CuGeON in Pmc2<sub>1</sub> by r²SCAN => bulk over shear modulus 1.65, longitudinal sound speed 5.22 km/s, transverse sound speed 3.02 km/s, mean sound speed 3.36 km/s, Debye temperature 423 K, minimum lattice thermal conductivity 1.1 W/(m K)
Mg<sub>3</sub>In<sub>13</sub> in P4/mmm by r²SCAN (remark: metallic, and in good metals electrons carry most of the heat) => bulk over shear modulus 5.44, longitudinal sound speed 2.90 km/s, transverse sound speed 1.11 km/s, mean sound speed 1.26 km/s, Debye temperature 129 K, minimum lattice thermal conductivity 0.34 W/(m K)
Ca3Mg4Sn4 in Immm by r²SCAN (remark: metallic, and in good metals electrons carry most of the heat) => bulk over shear modulus 1.46, longitudinal sound speed 4.66 km/s, transverse sound speed 2.79 km/s, mean sound speed 3.09 km/s, Debye temperature 309 K, minimum lattice thermal conductivity 0.64 W/(m K)
VW2Mo3 in Cmmm by r²SCAN (remark: metallic, and in good metals electrons carry most of the heat) => bulk over shear modulus 2.17, longitudinal sound speed 5.91 km/s, transverse sound speed 3.16 km/s, mean sound speed 3.53 km/s, Debye temperature 423 K, minimum lattice thermal conductivity 1.1 W/(m K)
KSi in P-43n by r²SCAN => bulk over shear modulus 1.85, longitudinal sound speed 4.16 km/s, transverse sound speed 2.33 km/s, mean sound speed 2.60 km/s, Debye temperature 245 K, minimum lattice thermal conductivity 0.49 W/(m K)
MgAu<sub>2</sub>In in Fm-3m by r²SCAN (remark: metallic, and in good metals electrons carry most of the heat) => bulk over shear modulus 5.56, longitudinal sound speed 3.21 km/s, transverse sound speed 1.22 km/s, mean sound speed 1.39 km/s, Debye temperature 155 K, minimum lattice thermal conductivity 0.45 W/(m K)
VRh<sub>4</sub>Ga<sub>3</sub> in P4/mmm by r²SCAN (remark: metallic, and in good metals electrons carry most of the heat) => bulk over shear modulus 2.71, longitudinal sound speed 5.54 km/s, transverse sound speed 2.75 km/s, mean sound speed 3.09 km/s, Debye temperature 385 K, minimum lattice thermal conductivity 1.1 W/(m K)
CaCoIr in Imma by r²SCAN (remark: metallic, and in good metals electrons carry most of the heat) => bulk over shear modulus 2.28, longitudinal sound speed 4.50 km/s, transverse sound speed 2.37 km/s, mean sound speed 2.65 km/s, Debye temperature 307 K, minimum lattice thermal conductivity 0.78 W/(m K)
La<sub>2</sub>N<sub>2</sub>Se in C2/c by r²SCAN => bulk over shear modulus 1.66, longitudinal sound speed 4.89 km/s, transverse sound speed 2.83 km/s, mean sound speed 3.14 km/s, Debye temperature 343 K, minimum lattice thermal conductivity 0.79 W/(m K)
Ba2CuAgAs2 in P-6m2 by r2SCAN+rVV10 => bulk over shear modulus 1.59, longitudinal sound speed 4.05 km/s, transverse sound speed 2.37 km/s, mean sound speed 2.63 km/s, Debye temperature 263 K, minimum lattice thermal conductivity 0.56 W/(m K)
Ti4AgSi4 in C2/m by r²SCAN (remark: metallic, and in good metals electrons carry most of the heat) => bulk over shear modulus 1.69, longitudinal sound speed 7.27 km/s, transverse sound speed 4.18 km/s, mean sound speed 4.64 km/s, Debye temperature 558 K, minimum lattice thermal conductivity 1.4 W/(m K)
Zr<sub>4</sub>Al<sub>3</sub>C<sub>6</sub> in P6<sub>3</sub>/mmc by r²SCAN (remark: metallic, and in good metals electrons carry most of the heat) => bulk over shear modulus 1.25, longitudinal sound speed 8.97 km/s, transverse sound speed 5.59 km/s, mean sound speed 6.16 km/s, Debye temperature 793 K, minimum lattice thermal conductivity 2.1 W/(m K)
ordered Mg<sub>0.25</sub>Cd<sub>0.75</sub>Te in Amm2 by r2SCAN+rVV10 => bulk over shear modulus 3.10, longitudinal sound speed 3.35 km/s, transverse sound speed 1.59 km/s, mean sound speed 1.79 km/s, Debye temperature 164 K, minimum lattice thermal conductivity 0.34 W/(m K)
KEuP4O12 in P21/c by r²SCAN => bulk over shear modulus 1.77, longitudinal sound speed 5.40 km/s, transverse sound speed 3.06 km/s, mean sound speed 3.41 km/s, Debye temperature 425 K, minimum lattice thermal conductivity 1.1 W/(m K)
Ca<sub>8</sub>AgAl<sub>2</sub> in Immm by r²SCAN (remark: metallic, and in good metals electrons carry most of the heat) => bulk over shear modulus 1.52, longitudinal sound speed 4.61 km/s, transverse sound speed 2.73 km/s, mean sound speed 3.02 km/s, Debye temperature 284 K, minimum lattice thermal conductivity 0.56 W/(m K)
ordered Hf<sub>0.8</sub>Ti<sub>0.2</sub>N in R-3m by r²SCAN (remark: metallic, and in good metals electrons carry most of the heat) => bulk over shear modulus 1.62, longitudinal sound speed 6.41 km/s, transverse sound speed 3.72 km/s, mean sound speed 4.13 km/s, Debye temperature 550 K, minimum lattice thermal conductivity 1.5 W/(m K)